Li$_9$Ni$_8$Al$_{19}$H (Cm), spin polarization neglected; DFT-r2SCAN; formation energy -0.41 eV per atom
TiVS$_3$ (P2$_1$/m), antimony substitutional on sulfur (4-fold site), on 1 of 18 sublattice sites; DFT-PBEsol (remark: doubtful: it relaxed to a cell whose proportions differ from the given one's by over 8%); density of states within about 0.4 eV of the Fermi level 0.605 states/eV per atom
β-molybdenum monoboride (111) surface; DFT-r2SCAN; surface energy 2.63 J/m²
FrGaS2 (C2/c); r2SCAN+rVV10; field gradient Vzz (Fr) 15.5 ×10²¹ V/m²; field gradient's asymmetry (Fr) 0.16; field gradient Vzz (Ga) -1.63 ×10²¹ V/m²; field gradient's asymmetry (Ga) 0.02; quadrupole coupling size (Ga) 6.75 MHz; highest NQR line (Ga) 3.37 MHz
Li(110) on NiGe(011) (MnP structure); r2SCAN+rVV10; spacing 1.36 Å
ullmannite-type BiIrSe; DFT-r2SCAN; powder d 80.2 pm/V; largest d with pump and harmonic polarised alike 110 pm/V; refractive index 4.574; Miller ratio 0.010 pm/V
amorphous Ge$_{0.26}$As$_{0.36}$Se$_{0.38}$; DFT-r2SCAN (remark: a learned potential made the glass); static dielectric constant 12.821
Pu3BiH3 (Pm-3n); DFT-r2SCAN; mean Bader basin volume (Pu) 23.5 Å³; mean Bader basin volume (Bi) 39.4 Å³; mean Bader basin volume (H) 6.6 Å³
ordered Hf$_{0.5}$Ti$_{0.5}$Ni$_2$Al (P4/mmm); DFT-r2SCAN; unscreened plasma energy of free electrons 4.38 eV; lowest plasmon 16.28 eV; sunlight absorbed by an opaque piece 47 %; daylight through a 10 nm film 25 %; width of hyperbolic range 0.00 eV; mean interband ε2 from 800 to 2500 nm 27
ZrPt$_5$Ga (P4/mmm); DFT-r2SCAN; mean interband ε2 from 800 to 2500 nm 12
Sr$_2$La$_3$Sn$_4$ (P2$_1$/c); DFT-r2SCAN; magnetic moment 0.10 μB per atom
Nb$_2$V$_4$Si$_3$C$_3$ (C2/c); DFT-r2SCAN; permittivity at 633 nm (ε1) 2.0; permittivity at 633 nm (ε2) 19
ordered Ba$_2$Ge$_{0.5}$Si$_{0.5}$S$_4$ (110) surface (Pmc2$_1$), terminated by 2 S (out of Ba$_2$GeSiS$_4$) over Ba$_2$GeSiS$_2$ (out of Ba$_2$GeSiS$_4$) and 3 S; r2SCAN+rVV10; surface energy 0.71 J/m²
Na2CaP2O7 (P-1); DFT-r2SCAN; mean on site force constant (Na) 47 N/m; mean on site force constant (Ca) 141 N/m; mean on site force constant (P) 1033 N/m; mean on site force constant (O) 348 N/m
Y$_3$SiN (Cmcm); DFT-r2SCAN; mean Bader charge (Y) 1.46 e; mean Bader charge (Si) -2.27 e; mean Bader charge (N) -2.04 e
BaMn$_3$Ti$_{18}$O$_{38}$ (P$\bar{1}$); r2SCAN+U; effective density of valence states at 300 K 4.8e+20 per cm³; distance to the next valence band of its spin 0.15 eV; distance to the valence top of the other spin 1.95 eV